- ordered Hf₀.₇₅Ti₀.₂₅C in No. 221: r2SCAN meta-GGA reflectivity at 450 nm 44 %, reflectivity at 550 nm 44 %, reflectivity at 633 nm 45 %, reflectivity at 650 nm 46 %
- Fe₅Ge₄ in No. 87: r2SCAN meta-GGA volume per atom 13.6 Å³/atom